Simulation summary

Calculations on Si<sub>4</sub>HBr in P2/m with r2SCAN+D4 yield a unit cell volume of 262.7 Å³ and a number of formula units Z of 2.
Calculations on Hf<sub>2</sub>Sn<sub>2</sub>S<sub>7</sub>Se in Cm with DFT-PBEsol yield a unit cell volume of 555.4 Å³ and a number of formula units Z of 2.
Calculations on Ag<sub>2</sub>Ni<sub>3</sub>SbO<sub>8</sub> in R-3m with CHGNet 0.3.0 (machine-learned potential) yield a unit cell volume (hexagonal axes, 42 atoms) of 510.5 Å³.
Calculations on Zr<sub>3</sub>TiO<sub>8</sub> in I-42m with rigid-ion Morse (force field) yield a unit cell volume of 268.8 Å³ and a number of formula units Z of 2.
Calculations on Sr<sub>4</sub>Co<sub>3</sub>RhO<sub>12</sub> in P1 with r2SCAN+U yield a unit cell volume of 238.6 Å³ and a number of formula units Z of 1.
Calculations on cubic ZnIn<sub>2</sub>S<sub>4</sub> in Fd-3m with DFT-PBEsol yield a unit cell volume (56 atoms) of 1185 Å³ and a volume per atom of 21.16 Å³.
Calculations on K<sub>2</sub>Cs<sub>2</sub>SSe in P4mm with DFT-HSE06 yield a unit cell volume (6 atoms) of 243.8 Å³ and a volume per atom of 40.64 Å³.
Calculations on CoSi<sub>2</sub> in Cmce with GFN1-xTB (tight binding) yield a unit cell volume of 320.3 Å³ and a number of atoms in the cell of 24.
Calculations on TaMo<sub>3</sub> in Cmmm with SevenNet-l3i5 (machine-learned potential) yield a unit cell volume of 131.2 Å³ and a number of formula units Z of 2.
With DFT-PBEsol, we obtain for rhombohedral AgBiSe2 in R-3m a unit cell volume (hexagonal axes, Z = 3) of 293.2 Å³.
With DFT-r2SCAN, we obtain for EuNiGe<sub>2</sub> in Cmcm a unit cell volume of 299.5 Å³ and a number of atoms in the cell of 16.
Calculations on B2 NiGa in Pm-3m with RPBE yield a unit cell volume of 25.54 Å³ and a number of formula units Z of 1.
Calculations on WAsBr in Pnma with DFT-PBEsol yield a unit cell volume of 264.8 Å³, a number of formula units Z of 4 and a volume per atom of 22.07 Å³.
Calculations on HgZn<sub>4</sub>Te<sub>5</sub> in I-4m2 with DFT-r2SCAN yield a unit cell volume of 597.4 Å³, a number of formula units Z of 2 and a volume per atom of 29.87 Å³.
With DFT-PBEsol, we obtain for YIrH6 in R-3m a unit cell volume (hexagonal axes, Z = 3) of 192.9 Å³.
Calculations on AgMo<sub>2</sub>AsS<sub>3</sub> in Pm with r2SCAN+rVV10 yield a unit cell volume (7 atoms) of 136.5 Å³.
With DFT-PBEsol, we obtain for Cd3BeS2Te2 in R3m a unit cell volume (hexagonal axes, Z = 3) of 627.6 Å³.
Calculations on Na2Te in Fm-3m with DFT (LDA) yield a unit cell volume (Z = 4) of 365.3 Å³ and a volume per atom of 30.44 Å³.
Calculations on ZrIr<sub>2</sub>Zn in P4/mmm with HSEsol yield a unit cell volume of 60.28 Å³ and a number of atoms in the cell of 4.
With DFT-PBEsol, we obtain for MgAg<sub>2</sub>GeTe<sub>4</sub> in P1 a unit cell volume of 497.6 Å³ and a number of formula units Z of 2.
Calculations on Na<sub>2</sub>ZrF<sub>6</sub> in P-31m with DFT-PBE yield a unit cell volume of 132.1 Å³, a number of formula units Z of 1 and a volume per atom of 14.68 Å³.
Calculations on α-NaAlO<sub>2</sub> with PET-OMat-S (machine-learned potential) yield a unit cell volume (hexagonal axes) of 117.2 Å³, a number of formula units Z of 3 and a volume per atom of 9.765 Å³.
Calculations on Hf<sub>2</sub>ZrN in Immm with r2SCAN+SOC yield a unit cell volume of 141.1 Å³ and a number of atoms in the cell of 8.
With DFT-r2SCAN, we obtain for YNi<sub>4</sub>Sn in Cmmm a unit cell volume (12 atoms) of 179.9 Å³.
With DFT-r2SCAN, we obtain for KSnSb in P63mc a unit cell volume of 220.7 Å³ and a number of formula units Z of 2.
Calculations on Pt<sub>6</sub>Cu<sub>2</sub>B in Fm-3m with DFT-r2SCAN yield a unit cell volume of 506.2 Å³ and a number of formula units Z of 4.
Calculations on KNaTe in Pnma with r2SCAN+rVV10 yield a unit cell volume of 398.3 Å³, a number of formula units Z of 4 and a volume per atom of 33.19 Å³.
With DFT-HSE06, we obtain for andalusite (Al<sub>2</sub>SiO<sub>5</sub>) a unit cell volume (32 atoms) of 341.8 Å³.
Calculations on Zn<sub>4</sub>GeSiO<sub>8</sub> in I-4 with DFT-PBEsol yield a unit cell volume (28 atoms) of 328.9 Å³.
With DFT-r2SCAN, we obtain for Pb<sub>4</sub>SeTe<sub>3</sub> in Cmmm a unit cell volume of 536.3 Å³, a number of formula units Z of 2 and a volume per atom of 33.52 Å³.
With DFT-HSE06, we obtain for W3Au in Pm-3n a unit cell volume (Z = 2) of 127.4 Å³.
With DFT-PBE, we obtain for wurtzite BeSe a unit cell volume of 69.47 Å³, a number of formula units Z of 2 and a volume per atom of 17.37 Å³.